Computed values

| Compound | Symmetry | System | Functional | Resistivity at 600 K by DMFT [μΩ cm] |
|---|---|---|---|---|
| CaFe2As2 | I4/mmm | double counting: fixed, bands: r2scan, kelvin: 600 | r2SCAN+DMFT at 600 K with a fixed double counting, paramagnetic, with an assumed rate for phonons | 223 |